DFT results

rVV10 predicts that GeSe2 [Pa-3] has a volume of the conventional unit cell of 315.7 Å³ and a number of formula units Z of 4.
r2SCAN meta-GGA gives FeRu7 [Fm-3m] a volume of the conventional unit cell of 430.1 Å³ and a number of formula units Z of 4.
DFT (PBEsol) gives Ga7N4P3 [R3m] a volume of the conventional unit cell (hexagonal axes) of 622.3 Å³ and a number of formula units Z of 3.
PET-MAD-S 1.6 (machine-learned potential) predicts that GaInN2 [R-3m] has a volume of the conventional unit cell (hexagonal axes) of 131.8 Å³ and a number of formula units Z of 3.
r2SCAN+rVV10 predicts that NbNi3P3 [Pmmn] has a volume of the conventional unit cell of 372.7 Å³ and a number of atoms in the cell of 28.
HSEsol predicts that KAlSiS4 [I-4] has a volume of the conventional unit cell (Z = 2) of 357.7 Å³.
DFT-LDA predicts that Ru2IrNiAl4 [R-3m] has a volume of the conventional unit cell (hexagonal axes) of 302.2 Å³ and a number of formula units Z of 3.
Stillinger-Weber (force field) gives ordered CdS0.2Te0.8 [Cm] a volume of the conventional unit cell (20 atoms) of 639.9 Å³.
r2SCAN meta-GGA predicts that Cu5P7Sm4 [I-42m] has a volume of the conventional unit cell of 560.3 Å³ and a number of atoms in the cell of 32.
DFT (PBE) predicts that O8V3Zr [C2/m] has a volume of the conventional unit cell (24 atoms) of 257.8 Å³.
r2SCAN meta-GGA gives AsI6InK2 [R3] a volume of the conventional unit cell (hexagonal axes) of 1291 Å³ and a number of formula units Z of 3.
PET-OMat-S (machine-learned potential) gives Al3CuPtTi [Amm2] a volume of the conventional unit cell (Z = 2) of 177.1 Å³ and a volume per atom of 14.76 Å³.